{"compound": "selenious anhydride", "space_group": "Pmc2₁", "system": "-2% biaxial strain parallel to (010)", "observed": "unstrained SeO2 (P42/mbc): refractive index = 1.76 (at 589 nm)", "method": "HSE06+BSE", "electron–hole binding energy of the lowest direct excitonic state [eV]": 1.239, "energy of the lowest optically active exciton [eV]": 4.287, "absorption edge at α = 10 μm⁻¹ [eV]": 4.114, "R(589 nm) [%]": 13.39, "589 nm refractive index": 2.154}
{"compound": "AgBi₂PuO₈", "space_group": "C2/m", "method": "r2SCAN", "V/N [A^3/atom]": 15}
{"compound": "GdNiSi₂", "space_group": "Cmcm", "method": "r2SCAN", "Vzz(Gd) [×10²¹ V/m²]": 6.55, "asymmetry parameter η of the Gd EFG tensor": 0.40, "abs(CQ) for Gd [MHz]": 201, "highest ν_NQR(Gd) [MHz]": 103, "Vzz(Ni) [×10²¹ V/m²]": -0.66, "asymmetry parameter η of the Ni EFG tensor": 0.81}
{"compound": "Tl₂HgI₂F₂", "space_group": "C2/m", "method": "r²SCAN+rVV10", "E_exfol [meV Å⁻²]": 17.8, "exfoliation energy per atom [meV per atom]": 73, "single-layer ionisation potential [eV]": 5.75}
{"compound": "Cu₂AuGaSe₄", "space_group": "I-42m", "system": "-2% biaxial strain parallel to (100)", "method": "r2SCAN", "remark": "doubtful: the average over energy may be far from the value at the Fermi level itself, and can even change the other way", "average DOS within approximately ±0.2 eV of the Fermi level [states/eV per atom]": 0.587}
{"compound": "Na₂TlGaSe₄", "space_group": "I-42m", "method": "r²SCAN+rVV10", "splitting of the top two valence bands [eV]": 0.28}
{"compound": "TiRuNiAl", "space_group": "F-43m", "method": "PBEsol", "electrical resistivity at 300 K [μΩ-cm]": 20}
{"compound": "Ca₂Hf₇O₁₆", "space_group": "R-3", "system": "T = 600 K", "method": "r2SCAN", "lattice thermal conductivity [W/m-K]": 2.7, "lattice contribution to thermal conductivity in the isotopically pure limit [W/m-K]": 2.7, "lattice thermal conductivity κL for 100 nm grains [W/m-K]": 2.3, "lattice thermal diffusivity αL [mm²/s]": 0.84, "constant-volume volumetric heat capacity ρc_v [MJ/(m³ K)]": 3.16, "Cv-weighted anharmonic phonon linewidth as % of frequency": 6.1}
{"compound": "CaLa₃Pt₈", "space_group": "R3m", "method": "r2SCAN", "intensity reflection coefficient at 450 nm [%]": 51, "intensity reflection coefficient at 550 nm [%]": 53, "intensity reflection coefficient at 633 nm [%]": 59, "intensity reflection coefficient at 650 nm [%]": 60}
{"compound": "SrAg₂SiTe₄", "space_group": "I222", "method": "r²SCAN+rVV10", "elastic constant C11 [GPa]": 83.3, "elastic constant C12 [GPa]": 35.2, "elastic constant C13 [GPa]": 27.7, "elastic constant C22 [GPa]": 36.1, "elastic constant C23 [GPa]": 23.8, "elastic constant C33 [GPa]": 40.5}
{"compound": "osmium(0001) on hafnium oxide (100) (polar orthorhombic hafnia structure)", "method": "r²SCAN+rVV10 with HSE06 band edges", "φBn [eV]": 2.56}
{"compound": "InWO4F", "space_group": "C2/m", "method": "r2SCAN", "number of electrons in occupied 2p states per O atom": 4.8, "mean energy of the filled oxygen 2p states measured from the valence band edge [eV]": -1.73, "number of electrons in occupied 2p states per F atom": 5.6, "mean energy of the filled fluorine 2p states measured from the valence band edge [eV]": -2.10}
{"compound": "Co₄MnS₈", "space_group": "C2/m", "system": "T = 600 K", "method": "r2SCAN", "v_median of heat carriers along the axis of largest κ [km s⁻¹]": 2.7, "median lifetime of heat-carrying phonons along the direction of highest thermal conductivity [ps]": 5.1}
{"compound": "Ac₃Si₂S₈I", "space_group": "C2/c", "system": "I-on-S antisite defect, 8f site at (0.07, 0.15, 0.54)", "method": "r²SCAN+rVV10 with HSE06 band edges", "transition level (-1/+1) above Ev [eV]": 2.53, "transition level (-1/+1) below Ec [eV]": 1.48}
{"compound": "Ca₂MgIn₂", "space_group": "C2/m", "method": "r2SCAN", "elastic constant C44 [GPa]": 25.1, "elastic constant C55 [GPa]": 16.7, "elastic constant C66 [GPa]": 29.4, "elastic constant C15 [GPa]": 6.4, "elastic constant C25 [GPa]": -5.5, "elastic constant C35 [GPa]": 7.8}
{"compound": "ScAs3O9", "space_group": "Cc", "method": "r²SCAN + SOC", "valence-band spin splitting [meV]": 0.00, "spin splitting ΔCB [meV]": 0.00}
{"compound": "Pd₂CuAl", "space_group": "I4/mmm", "method": "r2SCAN", "energy width ΔE of the hyperbolic window [eV]": 0.00, "mean imaginary dielectric constant ε₂ due to interband transitions at wavelengths of 800 to 2500 nm": 14}
{"compound": "K₄Pt₅I₆Cl₁₂(001)", "space_group": "P-1", "method": "r2SCAN", "specific surface energy [J m⁻²]": 0.0}
{"compound": "Mg₃Y₃AgCuZn", "space_group": "P-6", "system": "neutral Cu-on-Mg antisite defect, supercell size: 27 atoms", "method": "r2SCAN", "average DOS within approximately ±0.4 eV of the Fermi level [states/eV per atom]": 0.773}
{"compound": "KInO₂(11-20)", "space_group": "P6₃/mmc", "system": "5.0 Å slab", "method": "r²SCAN+D4", "valence band maximum below the vacuum level [eV]": 4.5}
{"compound": "AgAuCl₆", "space_group": "C2/m", "method": "r²SCAN+rVV10", "E_form [eV/atom]": -0.4}
{"compound": "RbAuHfTe₃", "space_group": "P2₁/m", "method": "r²SCAN+rVV10", "abs(CQ) for Hf [MHz]": 946, "highest ν_NQR(Hf) [MHz]": 202}
{"compound": "dilithium sulfide(11-20)", "space_group": "P6₃/mmc", "system": "9.7 Å slab", "method": "LAK", "CBM depth below vacuum [eV]": 1.7}
{"compound": "Ba₂Sr₂SbBiO", "space_group": "Cm", "system": "superlattice with a 2 + 2 repeat", "method": "MACE-MPA-0 (machine-learned potential)", "G_VRH [GPa]": 19.67, "Young's modulus E in the Hill approximation [GPa]": 48.88, "Poisson's ratio (Voigt–Reuss–Hill average)": 0.242, "longitudinal sound velocity vl (polycrystalline) [km s⁻¹]": 3.272, "transverse sound velocity vt of the polycrystalline aggregate [km s⁻¹]": 1.908, "Debye temperature from elastic constants [K]": 192.7}
{"compound": "TiCoPdGa", "space_group": "I-4m2", "system": "at a pressure of 4 GPa", "method": "LAK", "average DOS within approximately ±0.2 eV of the Fermi level [states/eV per atom]": 0.243, "avg. Fermi velocity vF [10⁵ m/s]": 2.464}
{"compound": "Nb₁₂Sn₃As", "space_group": "Pmmm", "method": "r2SCAN", "mean imaginary dielectric constant ε₂ due to interband transitions at wavelengths of 800 to 2500 nm": 46}
{"compound": "antifluorite magnesium methanide", "method": "r2SCAN", "Fröhlich coupling constant α for electrons": 0.459, "conduction-band polaron binding energy [meV]": 33, "effective mass of the electron polaron [m_e]": 0.30, "Frohlich coupling strength for holes": 1.02, "binding energy E_pol of a hole polaron [meV]": 74}
{"compound": "Ni₂HfSb", "space_group": "P6₃/mmc", "method": "r2SCAN", "wavenumber shift per unit pressure of the highest-lying mode [cm-1/GPa]": 3.0, "Grüneisen parameter of the highest-frequency mode": 2.05, "smallest Gruneisen parameter of phonon modes at 50 cm-1 and above": 1.4, "bulk modulus [GPa]": 162}
{"compound": "BaAlGe", "space_group": "P-6m2", "system": "neutral vacancy on the Ba sublattice, in the barium-rich limit", "method": "r2SCAN", "energy of formation [eV]": 2.7}
{"compound": "RhAlBr₆", "space_group": "C2", "method": "r²SCAN+D3(BJ)", "V/N [A^3/atom]": 27}
{"compound": "SrLa2Mn2O7", "space_group": "I4/mmm", "method": "r²SCAN+U", "calculated band gap in the semiconducting spin channel [eV]": 3.62}
{"compound": "Cs2NaTbCl6", "space_group": "Fm-3m", "method": "r²SCAN+rVV10", "vibrational free energy at 50 K [meV per atom]": 21, "vibrational free energy at 100 K [meV per atom]": 13, "vibrational free energy at 200 K [meV per atom]": -17, "vibrational free energy at 298 K [meV per atom]": -58, "vibrational free energy at 600 K [meV per atom]": -227, "vibrational free energy at 1000 K [meV per atom]": -511}